Computed values

Calculations on Cd substituting for In (site 2 of 4) in In4N3P (space group P3m1) (1 in 16) with HSEsol yield an electronic DOS in a window of about ±0.4 eV centered on the Fermi energy of 0.064 states/eV per atom. Calculations on W4CuAgAl6 (space group C2/m) with HSE06 yield an electronic DOS in a window of about ±0.4 eV centered on the Fermi energy of 0.310 states/eV per atom, a G_Hill of 60.34 GPa, a Young's modulus (Voigt–Reuss–Hill average) of 160.6 GPa, a ν (Hill average) of 0.331, a longitudinal wave speed cL in a polycrystal of 4.921 km/s and a vt (polycrystal) of 2.473 km/s. With PBEsol, we obtain for a Cd substitutional on Bi (Cd_Bi) in RhPdBi₄ (space group P4/mmm) (1 in 16) an electronic DOS in a window of about ±0.4 eV centered on the Fermi energy of 0.501 states/eV per atom. Calculations on TaMoVCrC₂ (space group Pm) (1 + 1 superlattice) with r²SCAN yield an electronic DOS in a window of about ±0.4 eV centered on the Fermi energy of 0.634 states/eV per atom. With vdW-DF3-opt2, we obtain for ZrTiSi4 (space group P-1) (+1.5% shear strain between [100] and [010]) an electronic DOS in a window of about ±0.4 eV centered on the Fermi energy of 0.307 states/eV per atom. Calculations on P substituting for C in Sc2C (space group P-3m1) (1 in 9) with HSE06 yield an electronic DOS in a window of about ±0.4 eV centered on the Fermi energy of 0.589 states/eV per atom. Calculations on a Sn substitutional on Sb (Sn_Sb) (8-fold site) in CaZn₂Sb₂ (space group Amm2) (1 in 12) with HSE06 yield an electronic DOS in a window of about ±0.4 eV centered on the Fermi energy of 0.172 states/eV per atom. With TM, we obtain for Ti₄V₂C₃N₃ (space group P4mm) an electronic DOS in a window of about ±0.4 eV centered on the Fermi energy of 0.419 states/eV per atom. With OFR2, we obtain for TiFePtZn (space group F4̄3m) an electronic DOS in a window of about ±0.4 eV centered on the Fermi energy of 0.346 states/eV per atom. Calculations on MnNi₂SnN (space group P4/mmm) with PBEsol+SOC yield an electronic DOS in a window of about ±0.4 eV centered on the Fermi energy of 0.573 states/eV per atom, a maximum atom-resolved spin moment of 2.484 Bohr magnetons and a largest absolute orbital contribution to an atom's magnetic moment of 0.020 Bohr magnetons. Calculations on a neutral H interstitial (Hᵢ) in rock-salt yttrium monoselenide (space group Fm3̄m) (32-atom cell) with PBEsol yield an electronic DOS in a window of about ±0.4 eV centered on the Fermi energy of 0.483 states/eV per atom. Calculations on Co₅Al₆ (space group Immm) (+0.8% uniaxial strain along [100]) with LDA yield an electronic DOS in a window of about ±0.4 eV centered on the Fermi energy of 0.474 states/eV per atom.